rVV10 gives W2Sn2S6TeSe [P3m1] a cell volume V of 272.6 Å³ and a number of formula units Z of 1.

r2SCAN+D3(BJ)-ATM predicts that Hf5Mo [Cmmm] has a volume of the conventional unit cell of 250.7 Å³ and a number of atoms in the cell of 12.

HSE12 predicts that CaTe (calcium telluride) [P63/mmc, no. 194] has a unit cell volume of 131.1 Å³ and a number of formula units Z of 2.

r2SCAN+rVV10 predicts that Na2GeBr4 [Cmmm, no. 65] has a unit cell volume of 397.6 Å³ and a number of atoms in the cell of 14.

DFT-PBEsol predicts that Ta4IrAg3 [Pmmm] has a cell volume of 131.8 Å³ and a number of formula units Z of 1.

DFT-PBE gives LuYCo8B8 [P-4m2, no. 115] a unit cell volume (Z = 1) of 173.0 Å³.

DFT-PBEsol gives Li3P2 [R-3m, no. 166] a volume of the conventional unit cell (hexagonal axes) of 220.8 Å³ and a number of atoms in the cell of 15.

rVV10 gives Ge2Sb2S2Te3 [R3m, no. 160] a conventional cell volume (hexagonal axes) of 783.0 Å³ and a number of formula units Z of 3.